Simulation summary

According to r²SCAN, triclinic ZnZr₆O (space group P-1) has a shear modulus of 52 GPa and a Young's modulus of 135 GPa. At the r2SCAN+rVV10 level, SnSiP (space group Cmcm) shows a shear modulus of 29.0 GPa, a Young's modulus of 74.7 GPa, a Poisson ratio of 0.29, a density of 4.33 g/cm³, a hydrostatic bulk modulus of 56.9 GPa and a universal anisotropy index of 2.3. According to r²SCAN, orthorhombic Nb₂O₉P₂ (space group Cmce) has a shear modulus of 70.1 GPa, a Young's modulus of 184 GPa, a Poisson ratio of 0.32, a density of 3.96 g/cm³, a hydrostatic bulk modulus of 164 GPa and a universal anisotropy index of 0.93. According to r2SCAN+rVV10, orthorhombic PdSr₂O₃ (space group Immm) has a shear modulus of 66 GPa and a Young's modulus of 165 GPa. According to r2SCAN+U, rhombohedral Ti₆Hf₂BaLi₆O₂₀ (space group R-3) has a shear modulus of 38 GPa and a Young's modulus of 100 GPa. According to r2SCAN+rVV10, cubic Sr₄P₂Te (space group Fd-3m) has a shear modulus of 5.8 GPa, a Young's modulus of 16.5 GPa, a Poisson ratio of 0.42, a density of 3.26 g/cm³, a hydrostatic bulk modulus of 32.7 GPa and a universal anisotropy index of 5.8. At the r²SCAN level, cubic InAg₂Dy (space group Fm-3m) shows a shear modulus of 28.1 GPa, a Young's modulus of 76.1 GPa, a Poisson ratio of 0.36, a density of 9.84 g/cm³, a hydrostatic bulk modulus of 87.8 GPa and a universal anisotropy index of 2.4. At the r2SCAN+U level, BaTi5O11 (space group P21/c) shows a shear modulus of 72 GPa and a Young's modulus of 186 GPa. At the r2SCAN+rVV10 level, pseudowollastonite-type SrGeO3 (space group C2/c) shows a shear modulus of 39 GPa and a Young's modulus of 99 GPa. At the r2SCAN+rVV10 level, monoclinic CrFeTe₄ (space group P2/m) shows a shear modulus of 13.0 GPa, a Young's modulus of 35.0 GPa, a Poisson ratio of 0.34, a density of 6.71 g/cm³, a hydrostatic bulk modulus of 34.6 GPa and a universal anisotropy index of 3.6. According to r²SCAN, Co3InN (space group Pm-3m) has a shear modulus of 106 GPa, a Young's modulus of 272 GPa, a Poisson ratio of 0.29, a density of 9.10 g/cm³, a hydrostatic bulk modulus of 215 GPa and a universal anisotropy index of 0.02. At the r²SCAN level, tetragonal Fe₈Mn (space group I4/mmm) shows a shear modulus of 59 GPa. At the r²SCAN level, tetragonal Pd₂RhSrB (space group P4/mmm) shows a shear modulus of 40.7 GPa, a Young's modulus of 111 GPa, a Poisson ratio of 0.36, a density of 8.62 g/cm³, a hydrostatic bulk modulus of 132 GPa and a universal anisotropy index of 4.0. According to r2SCAN+rVV10, cubic HgMg₃Po₄ (space group P-43m) has a shear modulus of 11 GPa and a Young's modulus of 29 GPa. According to r²SCAN, triclinic Rh₃Se₄ (space group P-1) has a shear modulus of 43.7 GPa, a Young's modulus of 116 GPa, a Poisson ratio of 0.32, a density of 8.00 g/cm³, a hydrostatic bulk modulus of 105 GPa and a universal anisotropy index of 1.1. According to r²SCAN, monoclinic Zr₄Sr₃BaO₁₂ (space group Pm) has a shear modulus of 86.6 GPa, a Young's modulus of 220 GPa, a Poisson ratio of 0.27, a density of 5.62 g/cm³, a hydrostatic bulk modulus of 158 GPa and a universal anisotropy index of 0.02. At the r²SCAN level, tetragonal In₆ZrSc (space group P4/mmm) shows a shear modulus of 21.9 GPa, a Young's modulus of 59.6 GPa, a Poisson ratio of 0.36, a density of 7.62 g/cm³, a hydrostatic bulk modulus of 72.9 GPa and a universal anisotropy index of 0.14. According to r²SCAN, VRh2 (space group Immm) has a shear modulus of 86 GPa and a Young's modulus of 232 GPa. At the r²SCAN level, orthorhombic CuMgP (space group Pnma) shows a shear modulus of 55.3 GPa, a Young's modulus of 140 GPa, a Poisson ratio of 0.27, a density of 4.48 g/cm³, a hydrostatic bulk modulus of 101 GPa and a universal anisotropy index of 0.34. At the r²SCAN level, orthorhombic Al₃GaIr₂ (space group Pmc2₁) shows a shear modulus of 85.2 GPa, a Young's modulus of 219 GPa, a Poisson ratio of 0.29, a density of 10 g/cm³, a hydrostatic bulk modulus of 167 GPa and a universal anisotropy index of 0.65. At the r2SCAN+U level, monoclinic MnZnSi₂O₆ (space group C2/c) shows a shear modulus of 55.4 GPa, a Young's modulus of 140 GPa, a Poisson ratio of 0.26, a density of 3.92 g/cm³, a hydrostatic bulk modulus of 87.3 GPa and a universal anisotropy index of 0.91. According to r²SCAN, orthorhombic PdCa₂Ba (space group Cmcm) has a shear modulus of 10.0 GPa, a Young's modulus of 25.9 GPa, a Poisson ratio of 0.29, a density of 3.71 g/cm³, a hydrostatic bulk modulus of 19.5 GPa and a universal anisotropy index of 0.62. According to r2SCAN+rVV10, rhombohedral Bi₆Pb₃Ca₃Te₁₆ (space group R-3m) has a shear modulus of 13 GPa and a Young's modulus of 36 GPa. According to r²SCAN, hexagonal GaFe₃Ge₂ (space group P6/mmm) has a shear modulus of 78 GPa and a Young's modulus of 194 GPa. According to r²SCAN, orthorhombic ScYS₃ (space group Pnma) has a shear modulus of 38.8 GPa, a Young's modulus of 100 GPa, a Poisson ratio of 0.29, a density of 3.59 g/cm³, a hydrostatic bulk modulus of 78.6 GPa and a universal anisotropy index of 0.59. Experiment gives ScYS3 (orthorhombic, Pna21) a density of 3.63 g/cm³ (single crystal, X-ray density). According to r2SCAN+rVV10, monoclinic Al₂Sr₃As₄ (space group C2/c) has a shear modulus of 31 GPa and a Young's modulus of 77 GPa. At the r²SCAN level, ScPt5 (space group Cmmm) shows a shear modulus of 84.5 GPa, a Young's modulus of 226 GPa, a Poisson ratio of 0.34, a density of 18.1 g/cm³, a hydrostatic bulk modulus of 231 GPa and a universal anisotropy index of 0.50. At the r²SCAN level, cubic antiperovskite AlLa₃N shows a shear modulus of 45 GPa and a Young's modulus of 112 GPa. At the r²SCAN level, CuAgZnAl (space group P4mm) shows a shear modulus of 31.8 GPa, a Young's modulus of 87.3 GPa, a Poisson ratio of 0.37, a density of 7.70 g/cm³, a hydrostatic bulk modulus of 111 GPa and a universal anisotropy index of 25. According to r²SCAN, orthorhombic Al₂NiSc (space group Cmcm) has a shear modulus of 72.8 GPa, a Young's modulus of 180 GPa, a Poisson ratio of 0.24, a density of 4.15 g/cm³, a hydrostatic bulk modulus of 113 GPa and a universal anisotropy index of 0.53. According to r²SCAN, SrCr6Ge6 (space group Amm2) has a shear modulus of 69.6 GPa, a Young's modulus of 162 GPa, a Poisson ratio of 0.16, a density of 6.42 g/cm³, a hydrostatic bulk modulus of 78.2 GPa and a universal anisotropy index of 0.24. According to r²SCAN, orthorhombic CuPt₄Mn₃ (space group Pmmm) has a shear modulus of 86.5 GPa, a Young's modulus of 225 GPa, a Poisson ratio of 0.30, a density of 14.5 g/cm³, a hydrostatic bulk modulus of 188 GPa and a universal anisotropy index of 0.65.